Simulation summary

r²SCAN+SOC run on Cu2HgGeTeS3 (Cm) (remark: The undoped crystal's own electrons and holes change the coefficient by 10 μV/K or more up to 10¹⁸ per cm³ at 300 K, up to 10¹⁹ at 600 K and up to 10²⁰ at 900 K, and the second set's often at heavier doping and lower temperature too. Those values, of which some even have their sign reversed, hang on the gap, and on giving electrons and holes the same relaxation time. r2SCAN usually makes a gap too narrow. HSE06 gives these bands a gap of 0.80 eV) finished: intrinsic σ/τ at room temperature = 0.038 ×10¹⁸ per Ω m s, intrinsic σ/τ at 600 K = 0.64 ×10¹⁸ per Ω m s, intrinsic σ/τ at 900 K = 2.2 ×10¹⁸ per Ω m s
r²SCAN+SOC run on Ca5Ga2Sb6 (Pbam) (remark: The undoped crystal's own electrons and holes change the coefficient by 10 μV/K or more up to 10¹⁹ per cm³ at 300 K, up to 10²⁰ at 600 K and up to 10²⁰ at 900 K, and the second set's often at heavier doping and lower temperature too. Those values, of which some even have their sign reversed, hang on the gap, and on giving electrons and holes the same relaxation time. r2SCAN usually makes a gap too narrow. HSE06 gives these bands a gap of 0.30 eV) finished: intrinsic a-axis conductivity per unit relaxation time (σa/τ) at room temperature = 0.10 ×10¹⁸ per Ω m s, intrinsic a-axis conductivity per unit relaxation time (σa/τ) at T = 600 K = 0.51 ×10¹⁸ per Ω m s, intrinsic a-axis conductivity per unit relaxation time (σa/τ) at T = 900 K = 1.0 ×10¹⁸ per Ω m s, intrinsic electrical conductivity in the b direction divided by the relaxation time at room temperature = 0.39 ×10¹⁸ per Ω m s, intrinsic electrical conductivity in the b direction divided by the relaxation time at 600 K = 2.2 ×10¹⁸ per Ω m s, intrinsic electrical conductivity in the b direction divided by the relaxation time at 900 K = 4.2 ×10¹⁸ per Ω m s
r²SCAN+SOC run on Zr2N2S (P-3m1) (remark: The undoped crystal's own electrons and holes change the coefficient by 10 μV/K or more up to 10¹⁸ per cm³ at 900 K, and the second set's often at heavier doping and lower temperature too. Those values hang on the gap, and on giving electrons and holes the same relaxation time. r2SCAN usually makes a gap too narrow. HSE06 gives these bands a gap of 1.42 eV) finished: intrinsic σ/τ at 600 K = 0.00071 ×10¹⁸ per Ω m s, intrinsic σ/τ at 900 K = 0.023 ×10¹⁸ per Ω m s
r²SCAN+SOC run on AuN2Te (P-1) (remark: The undoped crystal's own electrons and holes change the coefficient by 10 μV/K or more up to 10¹⁸ per cm³ at 600 K and up to 10¹⁹ at 900 K, and the second set's often at heavier doping and lower temperature too. Those values hang on the gap, and on giving electrons and holes the same relaxation time. r2SCAN usually makes a gap too narrow. HSE06 gives these bands a gap of 1.13 eV) finished: intrinsic σ/τ at 600 K = 0.0053 ×10¹⁸ per Ω m s, intrinsic σ/τ at 900 K = 0.11 ×10¹⁸ per Ω m s
r²SCAN+SOC run on cubic BaSnO3 finished: intrinsic σ/τ at 900 K = 0.00090 ×10¹⁸ per Ω m s
HSE06+SOC run on InSbSe3 (Cmc21) finished: conductivity-to-relaxation-time ratio (undoped, c direction, 300 K) = 1.3e-05 ×10¹⁸ per Ω m s, conductivity-to-relaxation-time ratio (undoped, c direction, 600 K) = 0.012 ×10¹⁸ per Ω m s, conductivity-to-relaxation-time ratio (undoped, c direction, 900 K) = 0.15 ×10¹⁸ per Ω m s
HSE06+SOC run on AsTeSe2 (P1) finished: σ/τ (undoped, best-conducting axis, 900 K) = 0.0028 ×10¹⁸ per Ω m s, undoped electrical conductivity over relaxation time along the second principal axis at 900 K = 0.0017 ×10¹⁸ per Ω m s, undoped electrical conductivity normalised by relaxation time τ (third principal axis, 900 K) = 0.00081 ×10¹⁸ per Ω m s
r²SCAN+SOC run on Al2SiS (I-42d) finished: intrinsic a-axis conductivity per unit relaxation time (σa/τ) at T = 900 K = 0.0021 ×10¹⁸ per Ω m s, conductivity-to-relaxation-time ratio (undoped, c direction, 900 K) = 0.0024 ×10¹⁸ per Ω m s
r²SCAN+SOC run on Mg2Rh5GaB2 (P4/mbm) (remark: The undoped crystal's own electrons and holes change the coefficient by 10 μV/K or more up to 10²¹ per cm³ at 300 K, up to 10²¹ at 600 K and up to 10²¹ at 900 K, and the second set's often at heavier doping and lower temperature too. Those values hang on the overlap, and on giving electrons and holes the same relaxation time. r2SCAN can close a real gap) finished: intrinsic a-axis conductivity per unit relaxation time (σa/τ) at room temperature = 200 ×10¹⁸ per Ω m s, intrinsic a-axis conductivity per unit relaxation time (σa/τ) at T = 600 K = 200 ×10¹⁸ per Ω m s, intrinsic a-axis conductivity per unit relaxation time (σa/τ) at T = 900 K = 190 ×10¹⁸ per Ω m s, conductivity-to-relaxation-time ratio (undoped, c direction, 300 K) = 560 ×10¹⁸ per Ω m s, conductivity-to-relaxation-time ratio (undoped, c direction, 600 K) = 570 ×10¹⁸ per Ω m s, conductivity-to-relaxation-time ratio (undoped, c direction, 900 K) = 570 ×10¹⁸ per Ω m s
r²SCAN+SOC run on TlPd3O4 (Fm-3m) (remark: The undoped crystal's own electrons and holes change the coefficient by 10 μV/K or more up to 10¹⁸ per cm³ at 900 K, and the second set's often at heavier doping and lower temperature too. Those values hang on the gap, and on giving electrons and holes the same relaxation time. r2SCAN usually makes a gap too narrow. HSE06 gives these bands a gap of 1.96 eV) finished: intrinsic σ/τ at 600 K = 4.8e-05 ×10¹⁸ per Ω m s, intrinsic σ/τ at 900 K = 0.0045 ×10¹⁸ per Ω m s
r²SCAN+SOC run on Ag4HfTe4 (I-42m) finished: intrinsic a-axis conductivity per unit relaxation time (σa/τ) at T = 900 K = 0.00018 ×10¹⁸ per Ω m s, conductivity-to-relaxation-time ratio (undoped, c direction, 900 K) = 0.00014 ×10¹⁸ per Ω m s
r²SCAN+SOC run on SbSeS5 (P1) finished: σ/τ (undoped, best-conducting axis, 900 K) = 0.00027 ×10¹⁸ per Ω m s, undoped electrical conductivity over relaxation time along the second principal axis at 900 K = 0.00019 ×10¹⁸ per Ω m s, undoped electrical conductivity normalised by relaxation time τ (third principal axis, 900 K) = 7.7e-05 ×10¹⁸ per Ω m s